{"formula": "LaIrSi", "sg": "P4/nmm, No. 129", "observed": "LaIrSi (LaIrSi (ZrOS) type, P213): band gap 0 eV (a metal, no gap)", "xc": "r²SCAN", "calculated E_gap [eV]": 0.16}
{"formula": "Na2MgPdH4", "sg": "P4/mmm", "xc": "r2SCANh", "calculated E_gap [eV]": 0.34}